r2SCAN+rVV10 run on Fr2KGdI6 (Fm-3m), 155Gd Mössbauer spectrum finished: isomer shift δ at the Gd site referred to a source embedded in SmPd3 = 0.52 mm/s, nuclear quadrupole coupling constant of gadolinium = 0.00 mm/s
r²SCAN run on Gd2MoO6 (I41/acd), 155Gd Mössbauer resonance finished: isomer shift δ at the Gd site referred to a source embedded in SmPd3 = 0.54 mm/s, nuclear quadrupole coupling constant of gadolinium = 4.30 mm/s, principal EFG component Vzz at the Gd site = 9.78 ×10²¹ V/m², quadrupole asymmetry parameter for gadolinium = 0.52